compound; space group; theory; wavelength of the dip in reflectivity [nm]; dip reflectivity R_dip [%]
B2 uranium monoantimonide; -; r2SCAN+rVV10; 460; 42
Y₂CoRuSi₂; P4̄m2; r2SCAN meta-GGA; 580; 44
CaLaIr₂Al; Imm2; r2SCAN meta-GGA; 480; 43
Sr2Ca5Sn3N2; Cmmm; r2SCAN meta-GGA; 650; 35
Sr₃PtZn; P2₁/m; r2SCAN meta-GGA; 430; 34
YNi₆As₄; P6̄m2; r2SCAN meta-GGA; 420; 41
MgIr2Ga3; Cmmm; r2SCAN meta-GGA; 440; 25
CrFe2; P-3m1; r2SCAN meta-GGA; 610; 56